{"compound": "melilite-type Ba2MnSi2O7", "method": "r2SCAN+U", "electron density of states mass [m_e]": 0.50, "effective density of conduction states at 300 K [per cm³]": 9e+18, "distance to the next conduction band of its spin [eV]": 1.13, "hole density of states mass [m_e]": 23, "effective density of valence states at 300 K [per cm³]": 2.7e+21, "distance to the next valence band of its spin [eV]": 0.65}
{"compound": "In3Bi", "space_group": "P4/mmm, tetragonal", "method": "r2SCAN+rVV10", "remark": "elastically unstable", "elastic constant (C11) [GPa]": 40.6, "elastic constant (C12) [GPa]": 45.0, "elastic constant (C13) [GPa]": 45.5, "elastic constant (C33) [GPa]": 41.9, "elastic constant (C44) [GPa]": 6.8, "elastic constant (C66) [GPa]": 6.7}
{"compound": "Mg4PdCu2", "space_group": "R-3m, rhombohedral", "method": "DFT (r2SCAN)", "reflectance (450 nm) [%]": 65, "reflectance (550 nm) [%]": 72, "reflectance (633 nm) [%]": 78, "reflectance (650 nm) [%]": 79}
{"compound": "Pb3(BO3)2", "space_group": "C2/m, monoclinic", "method": "DFT (r2SCAN)", "density [g/cm³]": 7.27, "energy above competing phases [meV/atom]": 23, "cohesive energy [eV/atom]": 5.33}
{"compound": "La2SeS2", "space_group": "Cmc2_1, orthorhombic", "method": "r2SCAN+rVV10", "bulk modulus [GPa]": 72}
{"compound": "hexagonal TaSi2", "system": "(10-10)-oriented surface, top layer a half layer of Ta, then 2 Si", "method": "DFT (r2SCAN)", "work function [eV]": 4.0, "measured": "TaSi2 (P6222): work function 4.71 eV (298 K)"}
{"compound": "Hf3Ti2Al4", "space_group": "C2/m", "method": "DFT (r2SCAN)", "absorption of a small sphere in water (400 to 700 nm) [μm²/μm³]": 12, "absorption of a small sphere in water (700 to 1350 nm) [μm²/μm³]": 4.9}
{"compound": "KLiAgF6", "space_group": "C2", "method": "r2SCAN with spin–orbit coupling", "magnetic anisotropy constant [MJ/m³]": 0.22, "magnetic anisotropy energy [meV per magnetic atom]": 0.19, "spin magnetisation [T]": 0.08}
{"compound": "Y4Pd3Sn", "space_group": "Pmm2, orthorhombic", "method": "DFT (r2SCAN)", "elastic constant (C44) [GPa]": 32.3, "elastic constant (C55) [GPa]": 17.8, "elastic constant (C66) [GPa]": 41.4}
{"compound": "C24H22CuN4O10S2", "space_group": "P-1", "method": "r2SCAN+rVV10", "field gradient Vzz (Cu) [×10²¹ V/m²]": -15.0, "field gradient's asymmetry (Cu)": 0.29, "quadrupole coupling size (Cu) [MHz]": 80.0, "highest NQR line (Cu) [MHz]": 40.6, "field gradient Vzz (S) [×10²¹ V/m²]": 0.35, "field gradient's asymmetry (S)": 0.21}
{"compound": "CaZn3", "space_group": "Cmcm", "method": "DFT (r2SCAN)", "wavelength (dip in reflectance) [nm]": 500, "reflectance (dip in reflectance) [%]": 58}
{"compound": "monoclinic ZrO2", "system": "chromium interstitial (Cr_{i}), under the most favorable growth conditions for the defect", "method": "r2SCAN with HSE06 band edges", "remark": "further charges may be stable", "formation energy with Fermi level at valence band top (charge +6) [eV]": -8.33, "formation energy with Fermi level at valence band top (charge +5) [eV]": -8.43, "formation energy with Fermi level at valence band top (charge +4) [eV]": -8.02, "formation energy with Fermi level at valence band top (charge +3) [eV]": -6.90, "formation energy with Fermi level at valence band top (charge +2) [eV]": -4.53, "formation energy with Fermi level at valence band top (charge +1) [eV]": -1.00}
{"compound": "BaPt4As6", "space_group": "C2/c, monoclinic", "system": "at T = 300 K", "method": "DFT (r2SCAN)", "lattice thermal conductivity within one 100 nm grain (a) [W/(m K)]": 4.9, "lattice thermal conductivity within one 100 nm grain (b) [W/(m K)]": 4.9, "lattice thermal conductivity within one 100 nm grain (c) [W/(m K)]": 3.9}
{"compound": "Y3ZnAl3Si2", "space_group": "P-62m", "method": "DFT (r2SCAN)", "formation energy [eV per atom]": -0.6}
{"compound": "CaB4S7", "space_group": "Pmn21", "method": "hybrid DFT (HSE06)", "calculated band gap [eV]": 3.8}
{"compound": "CF5NS2", "space_group": "P-1", "system": "-1% biaxial strain in the (100) plane", "method": "HSE06+D3", "remark": "doubtful", "electron effective mass [electron masses]": 4.87}